Computed values

compound	symmetry	theory	remark	total magnetization per formula unit [μ_B]
Mg3ZnTi4O12	R3	r²SCAN	-	0.00
MnPd$_{4}$Cu$_{4}$	I4/mmm	HSE	-	4.62
La$_{3}$AuO	Pm$\bar{3}$m	r2SCAN+rVV10	-	0.00
TiAg	Pmma	optB86b-vdW	another spin order may be lower	1.10